Calculated properties

According to DFT (PBEsol), Ta2CrMn (P4/mmm) has an electronic DOS in a window of about ±0.2 eV centered on the Fermi energy of 0.726 states/eV per atom, a mean magnitude of the group velocity on the Fermi surface of 3.994 10⁵ m/s, a G_VRH of 95.60 GPa, a modulus of elasticity (Hill average) of 254.1 GPa, a C11 of 435.2 GPa and a C12 of 158.0 GPa.